{"compound": "Y4PtS3", "space_group": "Cmmm, No. 65", "method": "r2SCAN", "Bader volume averaged over Y sites [Å³]": 15.2, "Bader volume averaged over Pt sites [Å³]": 33.5, "Bader volume averaged over S sites [Å³]": 27.8}
{"compound": "Mg4Cu2SnGe", "space_group": "P-6m2, No. 187", "method": "optB88-vdW", "N(E) within ~0.2 eV of E_F [states/eV per atom]": 0.351}
{"compound": "CsRbAs2S4", "space_group": "C2", "method": "r²SCAN+rVV10 shifted to the HSE06 gap", "long-wavelength refractive index": 2.28, "optical permittivity ε_opt": 5.20, "n at 589 nm": 2.49, "long-wavelength refractive-index anisotropy": 0.770, "birefringence at a wavelength of 589 nm": 1.087, "absorption threshold for vertical transitions at α = 1 μm⁻¹ [eV]": 2.79}
{"compound": "Ca2LaNbO6", "space_group": "Pc, No. 7", "system": "substitutional Zr impurity at the La site", "method": "r²SCAN with HSE06 band edges", "remark": "further charges may be stable", "(+/0) level relative to the valence band maximum [eV]": 4.16, "(+/0) level's depth below the conduction band minimum [eV]": 0.94}
{"compound": "C28H22CuN8O6(101) slab", "space_group": "P-1, No. 2", "system": "terminated by H (out of CuH6O2), with H (out of H2O), CH (out of C2H3), CN (out of C2N), N, C2H (out of C3H2), half a layer of C, CH, half a layer of C, N, CH (out of C3H2), C2N, C (out of C2N), CH2 (out of C2H3), C, CO, HO (out of H2O), CuH5O2 (out of CuH6O2) and H2O beneath, from the bulk band edges", "method": "r²SCAN+rVV10", "surface ionization potential (IP) [eV]": 4.8}
{"compound": "α-germanium", "system": "Cl in an interstitial position", "method": "DD-RSH-CAM", "(+/0) level relative to the valence band maximum [eV]": 0.69, "(+/0) level's depth below the conduction band minimum [eV]": 0.00}
{"compound": "B-ended YB2(0001) (aluminium diboride structure)–Sb(0001) interface", "method": "r²SCAN+rVV10", "remark": "this method failed its lab check", "interface separation energy [J m-2]": 1.60, "min(W_sep, 2γ_metal) [J m-2]": 0.60, "contact angle [degrees]": 0}
{"compound": "Zr2TiNi4Sb4", "space_group": "I-42m, No. 121", "system": "holes", "method": "HSE06 + SOC", "thermopower at room temperature for a doping level of 1e+18 cm⁻³ [μV K⁻¹]": 538, "thermopower at room temperature for a doping level of 1e+19 cm⁻³ [μV K⁻¹]": 340, "thermopower at room temperature for a doping level of 1e+20 cm⁻³ [μV K⁻¹]": 145, "thermopower at room temperature for a doping level of 1e+21 cm⁻³ [μV K⁻¹]": 55}
{"compound": "P63/mmc Zn(0001) on Pna21 ZnSiN2(100)", "method": "r²SCAN+rVV10", "remark": "this method failed a lab check: work of separation", "work of separation per unit area [J m-2]": 1.30}
{"compound": "YZrCu3", "space_group": "Cmcm", "method": "r2SCAN", "ρλ product along the least favorable axis [×10⁻¹⁶ Ω m²]": 33.4, "charge-current spin polarization P_j [%]": 7}
{"compound": "Sr2Fe2F10·H2O", "space_group": "Cmce, No. 64", "method": "r²SCAN+U", "m*_h,b [m_e]": 8.4, "hole effective mass along the a axis [m_e]": 25}
{"compound": "rock-salt NbN(100)/orthorhombic SrCaSn(100) interface", "method": "r²SCAN+rVV10", "remark": "this method failed a lab check: work of separation", "work of separation per unit area [J m-2]": 0.880}
{"compound": "Fe6BC", "space_group": "Pmc21, No. 26", "method": "r²SCAN + SOC", "MAE per unit volume [MJ/m³]": 0.49, "magneto-crystalline anisotropy energy E_MCA [meV per magnetic atom]": 0.040, "anisotropy field [T]": 0.59, "κ (magnetic hardness)": 0.37, "upper limit of the energy product [kJ/m³]": 714, "spin contribution to the magnetization [T]": 2.11}
{"compound": "Y2Zr3Sn4", "space_group": "P21/c, No. 14", "method": "r2SCAN", "ΔH_f [eV atom⁻¹]": -0.8}
{"compound": "(H3O)AsF6", "space_group": "P-1", "method": "r²SCAN+rVV10", "Bader volume averaged over H sites [Å³]": 1.3, "Bader volume averaged over As sites [Å³]": 5.0, "Bader volume averaged over O sites [Å³]": 15.3, "Bader volume averaged over F sites [Å³]": 13.7}
{"compound": "film of tetragonal AlGaAs2(100) [zincblende (110)] on tetragonal InGaP2(100) [zincblende (110)]", "method": "HSE06", "remark": "not checked against measurements", "ΔE_v (AlGaAs2 relative to InGaP2) [eV]": 0.13, "ΔE_c (AlGaAs2 relative to InGaP2) [eV]": 0.10}
{"compound": "V4As3", "space_group": "C2/m, No. 12", "method": "r2SCAN", "mass density [g/cm³]": 6.54, "ΔE vs. competing phases [meV per atom]": -4, "atomization energy per atom [eV atom⁻¹]": 4.53, "N(E_F) [per eV per atom]": 0.42}
{"compound": "SnGe3Se3Te", "space_group": "Pm, No. 6", "method": "revTPSS", "effective mass of electrons [m_e]": 0.47}
{"compound": "SrZrGe2O7", "space_group": "C2, No. 5", "system": "holes", "method": "r²SCAN + SOC", "thermopower at room temperature for a doping level of 1e+18 cm⁻³ [μV K⁻¹]": 679, "thermopower at room temperature for a doping level of 1e+19 cm⁻³ [μV K⁻¹]": 482, "thermopower at room temperature for a doping level of 1e+20 cm⁻³ [μV K⁻¹]": 288, "thermopower at room temperature for a doping level of 1e+21 cm⁻³ [μV K⁻¹]": 128}
{"compound": "Ti2TaBi", "space_group": "P4/mmm, No. 123", "method": "r2SCAN", "ratio of absorption cross-section to particle volume for a small sphere suspended in water at wavelengths of 400 to 700 nm [μm²/μm³]": 12, "ratio of absorption cross-section to particle volume for a small sphere suspended in water at wavelengths of 700 to 1350 nm [μm²/μm³]": 4.2}
{"compound": "MgSc4Al5", "space_group": "P4/mmm", "system": "(110) surface, 6.7 Å film", "method": "HSE06", "N(E) within ~0.2 eV of E_F [states/eV per atom]": 0.522}
{"compound": "RbOH·H2O", "space_group": "Cmc21, No. 36", "system": "electrons", "method": "r²SCAN + SOC", "thermopower at 600 K for a doping level of 1e+18 cm⁻³ [μV K⁻¹]": -481, "thermopower at 600 K for a doping level of 1e+19 cm⁻³ [μV K⁻¹]": -286, "thermopower at 600 K for a doping level of 1e+20 cm⁻³ [μV K⁻¹]": -115}
{"compound": "Sc2Hf5N7", "space_group": "I4/mmm", "method": "linear response in r²SCAN", "electron-phonon mass enhancement parameter λ": 0.71}
{"compound": "La4NiPt3", "space_group": "Pmm2, No. 25", "method": "r2SCAN", "elastic modulus c44 [GPa]": 32.1, "elastic modulus c55 [GPa]": 15.3, "elastic modulus c66 [GPa]": 25.4}